Formula  Symmetry  Method  Result
orthorhombic perovskite PbZrO₃  Pbam  DFT (r2SCAN)  unit cell volume (Z = 8) 575.1 Å³
CaAu₂Cd  Fm-3m  AM05  unit cell volume (Z = 4) 326.2 Å³
Cs₂NaZrI₆  C2/m  r2SCAN+rVV10  unit cell volume (20 atoms) 849.4 Å³; volume per atom 42.47 Å³
Fe7Co  Cmmm  DFT (PBEsol)  unit cell volume (Z = 2) 175.1 Å³
InGa₆P₇  R3m  GFN1-xTB (tight binding)  unit cell volume (hexagonal axes) 958.7 Å³; number of atoms in the cell 42; volume per atom 22.83 Å³
Ta₃Si  I-4  DFT (PBEsol)  unit cell volume (32 atoms) 530.2 Å³
Bi₂OSe₂  Cmc2₁  vdW-DF2  unit cell volume (20 atoms) 558.9 Å³
Tl₂PdAs₄Se₈  P-1  r2SCAN+rVV10  unit cell volume (15 atoms) 400.8 Å³; volume per atom 26.72 Å³
Zn₃In₂S₆  P3m1  r2SCAN+D4  unit cell volume 234.5 Å³; number of atoms in the cell 11
ScAlP₂  Pmn2₁  r2SCAN+rVV10  unit cell volume (Z = 2) 162.4 Å³
MgInGaTe4  R3m  r2SCAN+rVV10  unit cell volume (hexagonal axes, Z = 3) 676.2 Å³
Sc3AlAs4S16  I-4  hybrid DFT (HSE06)  unit cell volume (48 atoms) 1287 Å³